DFT results

compound & symmetry & functional & remark & result \\
\hline
ZrSnS4 & P21 & r2SCAN+D3(BJ)-ATM & - & conventional cell volume 260.6 Å³; number of atoms in the cell 12 \\
Pb$_2$TiZr$_3$O$_4$ & Amm2 & PBEsol & doubtful & volume of the unit cell 311.8 Å³; number of formula units Z 2 \\